Compound, Symmetry, Method, r²SCANh bandgap E_g [eV], Minimum direct gap minus fundamental gap from r2SCANh [eV]
Sr2MgMn2As2O2, I4/mmm, r2SCANh, 1.68, 0.02